Calculated properties

Formula & Symmetry & Case & Theory & Remark & Result \\
\hline
hexagonal InCuLa & P63/mmc & - & PBEsol & - & volume per atom 23 Å³/atom \\
tetragonal Sr8Sb5S & I-4 & neutral Sb vacancy defect (site 1 of 2), relative to the pure elements, supercell of 28 atoms & BLYP & doubtful: it includes the strain energy of another functional's geometry & defect formation enthalpy ΔHf 1.8 eV \\
a-ZrO2 with a crystalline HfVN2 overlayer, interfacial oxygen 7 nm⁻² & - & - & r²SCAN & a learned potential made the glass & vacuum work function of the separated metal slab 5.599 eV \\
hexagonal Al9NiBa & P63/mmc & - & r²SCAN & - & elastic modulus c11 114 GPa; elastic modulus c12 40.8 GPa; elastic modulus c13 51.5 GPa; elastic modulus c33 168 GPa; elastic modulus c44 58.0 GPa \\
Ru2Si/Si (110) Schottky junction, with segregated Se & - & - & r²SCAN & - & interfacial energy -0.36 J/m2 \\
tetragonal NbCrAlO6 & P42nm & - & r2SCAN+U & - & magnitude of the Cr quadrupole coupling constant 30.9 MHz; highest NQR transition frequency for Cr 15.7 MHz; EFG tensor eigenvalue Vzz for Nb 5.77 ×10²¹ V/m²; asymmetry parameter η of the Nb EFG tensor 0.05; magnitude of the Nb quadrupole coupling constant 44.6 MHz; highest NQR transition frequency for Nb 7.44 MHz \\
rhombohedral ZnFeTiP3O12 & R3c & - & HSE06 & - & largest absolute integrated magnetization in any Fe atomic sphere 4.04 Bohr magnetons \\
orthorhombic strontium peroxide & Immm & uniaxial [100] strain of +2%, laterally clamped & HSE06 & - & calculated band gap Eg 4.2 eV \\